Formula, Symmetry, Theory, "N_v*K* (holes, G_0W_0)", "m_h* (G0W0, lightest direction) [m_e]", "m_h* (G0W0, heaviest direction) [m_e]", Assured p-type complexity factor calculated with G0W0, Assured DOS mass m_d* for holes from G₀W₀ [m_e]
Ca2BiH, P4/nmm, G₀W₀@r2SCAN, 1.6, 0.20, 0.87, 1.6, 0.55